We ran DFT-PBEsol on Ce4Mn4SiGe3 [I4mm] and found that its volume per atom is 18.4 Å³/atom.